Simulation summary

Crystal  Space group  Functional  Result
LaY₃Se₄  P6₃/mmc  r²SCAN+rVV10  worst-axis resistivity scaling figure of merit ρ0 × λ 26.7 ×10⁻¹⁶ Ω m²
Ba₂AuIn₄Ge₃  P-4m2  r²SCAN  real part of the dielectric function at 633 nm -0.74; ε2 at 633 nm 20